Crystal, Space group, Method, r2SCAN electron mean free path at 300 K [nm]
Be5Ni4Si2, P-3m1, "phonons alone in r²SCAN, at 300 K", 14.2
Ni3Er4Si, Pmm2, "phonons alone in r²SCAN, at 300 K", 4.7
Ni5SbTe2, I4/mmm, "phonons alone in r²SCAN, at 300 K", 5.3